DFT results

We ran r²SCAN with HSE06's shift on melt-quenched amorphous Zn-Ga-In-O (cation ratio Zn:Ga:In = 63:20:17) (remark: a learned potential made the glass) and found that its refractive index n at λ = 633 nm is 2.061. When melt-quenched amorphous Si0.288C0.315N0.397:H (27 at.% H, density 2.923 g/cm³) is calculated with r²SCAN with HSE06's shift (remark: a learned potential made the glass; this method failed a lab check: refractive index), the refractive index n at λ = 633 nm is 2.237. We ran r²SCAN with HSE06's shift on amorphous C42B33H25 at 2.004 g/cm³ (remark: a learned potential made the glass; this method failed a lab check: refractive index) and found that its refractive index n at λ = 633 nm is 2.406.